Calculated properties

FePd5 in P-62m by DFT (r2SCAN) -> perceptual lightness L* 84, CIELAB a* 0.00, b* coordinate in CIELAB colour space 1, CIELAB chroma 1
Sc2MgZn in P4/mmm by PET-MAD-S 1.6 (machine-learned potential) (remark: without LO-TO splitting) -> highest optical phonon frequency at Γ 264 1/cm
Ba7MnFe6F34 in C2/m by r²SCAN+U -> energy offset ΔE to the next same-spin valence band 0.79 eV, energy separation between the spin-up and spin-down valence-band maxima 2.05 eV
tetragonal Ca2Rh3IrGe4 in P-4m2, tetragonal by DFT (r2SCAN) -> ρλ figure of merit along the worst transport axis 22.8 ×10⁻¹⁶ Ω m²
Ce2At3Br3 in P-6 by hybrid DFT (HSE06) -> calculated bandgap energy 3.24 eV
orthorhombic HoMnSi in Pnma, orthorhombic by DFT (r2SCAN) -> ρλ figure of merit along the worst transport axis 30.9 ×10⁻¹⁶ Ω m²
tetragonal BaCuSn3 in I4mm, tetragonal by DFT (r2SCAN) -> ⟨q_Bader⟩(Ba) 1.26 e, ⟨q_Bader⟩(Cu) -0.34 e, ⟨q_Bader⟩(Sn) -0.31 e
orthorhombic CuCd(AsO4)(OH) in Pnma, orthorhombic by hybrid DFT (HSE06) -> ion-clamped dielectric constant 3.53, refractive index n 1.88, birefringence 0.020, reflectance R (hν < E_g) 0.093, electronic polarizability α_e 10.8 Å³ per formula unit